Computed values

| compound | space group | method | formation energy per atom [eV per atom] |
|---|---|---|---|
| Ir<sub>2</sub>Zn<sub>11</sub> | I-43m | DFT-r2SCAN | -0.23 |